Calculated properties

DyPd2Sn in Fm-3m
functional: r2SCAN
electrons per atom (filled shells, Dy 5d): 2.1
band centre from the Fermi level (filled shells, Dy 5d): -2.95 eV
electrons per atom (filled shells, Pd 4d): 9.3
band centre from the Fermi level (filled shells, Pd 4d): -3.26 eV
electrons per atom (filled shells, Sn 5s): 1.3
band centre from the Fermi level (filled shells, Sn 5s): -7.91 eV

Sc2CrFe3 in #194
functional: r2SCAN
electrons per atom (filled shells, Sc 3d): 1.9
band centre from the Fermi level (filled shells, Sc 3d): -1.71 eV
electrons per atom (filled shells, Cr 3d): 5.1
band centre from the Fermi level (filled shells, Cr 3d): -2.47 eV
electrons per atom (filled shells, Fe 3d): 6.7
band centre from the Fermi level (filled shells, Fe 3d): -2.54 eV

Mg5Pt2AgIn2 in #127
functional: r2SCAN
electrons per atom (filled shells, In 5p): 2.9
band centre from the Fermi level (filled shells, In 5p): -3.02 eV

Zr5Sn3N in P63/mcm
functional: r2SCAN
electrons per atom (filled shells, N 2p): 4.1
band centre from the Fermi level (filled shells, N 2p): -4.56 eV